crystal & space group & method & remark & bulk over shear modulus & longitudinal sound speed [km/s] & transverse sound speed [km/s] & mean sound speed [km/s] & Debye temperature [K] & minimum lattice thermal conductivity [W/(m K)] \\
\hline
HfZrIr4Zn2 & P4/mmm & r2SCAN & metallic, and in good metals electrons carry most of the heat & 2.44 & 4.72 & 2.43 & 2.72 & 325 & 0.86 \\
CdV2(P2O7)2 & P-1 & r²SCAN+U & - & 1.89 & 6.23 & 3.47 & 3.86 & 503 & 1.4 \\
tetragonal YPt₉Al₂ & P4/mmm, tetragonal & r2SCAN & metallic, and in good metals electrons carry most of the heat & 2.74 & 4.42 & 2.19 & 2.46 & 293 & 0.79 \\
tetragonal Rb₃ZnH₅ & I4/mcm, tetragonal & r2SCAN & - & 1.48 & 3.14 & 1.87 & 2.07 & 228 & 0.52 \\
monoclinic Sc₂VO₅ & C2, monoclinic & r²SCAN+U & - & 2.34 & 8.32 & 4.34 & 4.86 & 650 & 1.9 \\
monoclinic La₆BiAs₂Se₃ & C2/m, monoclinic & r²SCAN+rVV10 & metallic, and in good metals electrons carry most of the heat & 1.78 & 4.27 & 2.42 & 2.69 & 258 & 0.53 \\
tetragonal VPdAu & I4mm, tetragonal & r2SCAN & metallic, and in good metals electrons carry most of the heat & 2.67 & 4.29 & 2.15 & 2.41 & 287 & 0.77 \\
trigonal NiAuBi₂ & P3̄m1, trigonal & r2SCAN & metallic, and in good metals electrons carry most of the heat & 3.39 & 3.16 & 1.45 & 1.64 & 173 & 0.42 \\